Benchmark for cubic Mg2Sn

Direct gap
- calculated, HSEsol: 2.09 eV
- calculated, PBE0: 2.62 eV
- calculated, DFT-r2SCAN: 2.02 eV
- calculated, r²SCAN+D3(BJ): 2.06 eV
- calculated, DFT-HSE06: 2.05 eV
- calculated, r²SCAN0: 3.00 eV
- calculated, B3LYP: 2.31 eV
- calculated, r²SCAN+rVV10: 2.04 eV
- calculated, HSE06+D3: 2.34 eV
- calculated, GW (G₀W₀@PBE): 2.02 eV
- calculated, r²SCAN+D4: 2.06 eV
- calculated, r²SCANh: 2.41 eV
- calculated, GW (G₀W₀@HSE06): 2.11 eV
- calculated, OFR2: 1.85 eV
- lab: 1.2 eV (smallest direct gap)

Thermal expansion at 300 K
- calculated, PET-OMAD-S (machine-learned potential): 17.29 10⁻⁶/K
- calculated, DFT-PBEsol: 16.11 10⁻⁶/K
- calculated, DFT-r2SCAN: 15.6 10⁻⁶/K
- lab: 15 10⁻⁶/K (293 K)
- lab: 16 10⁻⁶/K (300 K)

C11
- calculated, LAK: 79.6 GPa
- calculated, PET-MAD-S 1.6+D3(BJ) (machine-learned potential): 84.83 GPa
- calculated, DFT-r2SCAN: 88.5 GPa
- calculated, DFT-PBEsol: 76.8 GPa
- calculated, DFT-PBE: 69.45 GPa
- calculated, PET-OMAD-S (machine-learned potential): 69.25 GPa
- calculated, SevenNet-0 (machine-learned potential): 53.38 GPa
- calculated, WC: 77.15 GPa
- calculated, vdW-DF-cx: 77.7 GPa
- calculated, PET-OMat-S (machine-learned potential): 59.71 GPa
- calculated, PBE0: 87.3 GPa
- calculated, revPBE+D3: 82.9 GPa
- calculated, r²SCANh: 91.2 GPa
- calculated, DFT-HSE06: 86.5 GPa
- lab: 82.4 GPa
- lab: 82 GPa